{"formula": "ZrGe2(010)/Co2FeGa(110) interface", "xc": "r²SCAN+rVV10", "shortest distance across [Å]": 2.38}
{"formula": "orthorhombic ZnSeO3", "sg": "Pbca", "xc": "B3LYP", "calculated band gap [eV]": 5.97}
{"formula": "rhombohedral Ga3LiRb2F12", "sg": "R-3m", "xc": "DFT-r2SCAN", "mean Bader charge (Rb) [e]": 0.94, "mean Bader charge (Li) [e]": 0.92, "mean Bader charge (Ga) [e]": 2.20, "mean Bader charge (F) [e]": -0.79}
{"formula": "YbZrSi2O7", "sg": "C2", "xc": "r²SCAN shifted to the HSE06 gap+SOC", "refractive index at long wavelengths": 2.08, "electronic permittivity": 4.31, "refractive index at 589 nm": 2.61, "birefringence at long wavelengths": 0.382, "birefringence at 589 nm": 1.130, "onset of direct absorption at 1 per μm [eV]": 1.73}